Calculated properties

r2SCAN shifted to the HSE06 gap + SOC run on K2CaI2Cl2 [I4/mmm] finished: threshold energy for direct absorption of 1 per micrometer = 4.90 eV, theoretical absorption threshold measured from the band-gap energy = 0.10 eV, threshold energy for direct absorption of 10 per micrometer = 5.40 eV, optical absorption coefficient for vertical transitions at a wavelength of 589 nm = 0.00 per μm, limiting efficiency of a 0.5-micrometre-thick solar cell based on the direct absorption spectrum = 0.0 %
r2SCAN+U shifted to the HSE06 gap run on LiLuMnO3 [Cmcm] finished: threshold energy for direct absorption of 1 per micrometer = 3.04 eV, theoretical absorption threshold measured from the band-gap energy = 0.15 eV, threshold energy for direct absorption of 10 per micrometer = 4.43 eV, optical absorption coefficient for vertical transitions at a wavelength of 589 nm = 0.00 per μm, limiting efficiency of a 0.5-micrometre-thick solar cell based on the direct absorption spectrum = 3.7 %
r2SCAN+rVV10 shifted to the HSE06 gap run on KTaSBr4 [C2] finished: threshold energy for direct absorption of 1 per micrometer = 3.13 eV, theoretical absorption threshold measured from the band-gap energy = 0.26 eV, threshold energy for direct absorption of 10 per micrometer = 3.63 eV, optical absorption coefficient for vertical transitions at a wavelength of 589 nm = 0.00 per μm, limiting efficiency of a 0.5-micrometre-thick solar cell based on the direct absorption spectrum = 3.1 %
r2SCAN+rVV10 shifted to the HSE06 gap run on La3MnAlSe7 [P63] finished: threshold energy for direct absorption of 1 per micrometer = 2.92 eV, theoretical absorption threshold measured from the band-gap energy = 0.10 eV, threshold energy for direct absorption of 10 per micrometer = 3.24 eV, optical absorption coefficient for vertical transitions at a wavelength of 589 nm = 0.00 per μm, limiting efficiency of a 0.5-micrometre-thick solar cell based on the direct absorption spectrum = 5.3 %
r2SCAN shifted to the HSE06 gap run on CsLaTiO4 [P21/m] finished: threshold energy for direct absorption of 1 per micrometer = 5.86 eV, theoretical absorption threshold measured from the band-gap energy = 0.08 eV, threshold energy for direct absorption of 10 per micrometer = 6.11 eV, optical absorption coefficient for vertical transitions at a wavelength of 589 nm = 0.00 per μm, limiting efficiency of a 0.5-micrometre-thick solar cell based on the direct absorption spectrum = 0.0 %
r2SCAN+U+rVV10 shifted to the HSE06 gap run on ScVCl6 [C2/c] finished: threshold energy for direct absorption of 1 per micrometer = 2.99 eV, theoretical absorption threshold measured from the band-gap energy = 0.08 eV, threshold energy for direct absorption of 10 per micrometer = 4.12 eV, optical absorption coefficient for vertical transitions at a wavelength of 589 nm = 0.00 per μm, limiting efficiency of a 0.5-micrometre-thick solar cell based on the direct absorption spectrum = 1.5 %
r2SCAN+rVV10 shifted to the HSE06 gap run on RbCu2PuBr6 [R-3] finished: threshold energy for direct absorption of 1 per micrometer = 3.02 eV, theoretical absorption threshold measured from the band-gap energy = 0.13 eV, threshold energy for direct absorption of 10 per micrometer = 3.11 eV, optical absorption coefficient for vertical transitions at a wavelength of 589 nm = 0.00 per μm, limiting efficiency of a 0.5-micrometre-thick solar cell based on the direct absorption spectrum = 4.2 %
r2SCAN shifted to the HSE06 gap run on KAgSeF6 [P312] finished: threshold energy for direct absorption of 1 per micrometer = 5.55 eV, theoretical absorption threshold measured from the band-gap energy = 0.14 eV, threshold energy for direct absorption of 10 per micrometer = 5.71 eV, optical absorption coefficient for vertical transitions at a wavelength of 589 nm = 0.00 per μm, limiting efficiency of a 0.5-micrometre-thick solar cell based on the direct absorption spectrum = 0.0 %